We ran r²SCAN+rVV10 on Ge(BF4)2 in C2 and found that its exfoliation energy E_exf with the layer frozen at its bulk geometry is 36.9 meV/Å^2, its center-to-center distance between adjacent layers in the bulk is 5.57 angstrom and its distance of closest approach between atoms of different layers is 2.68 angstrom.